formula & space group & method & highest polar longitudinal frequency [cm-1] \\
\hline
Ga2 Mn1 S3 Te1 & P1 & r2SCAN and HSE06 & 374 \\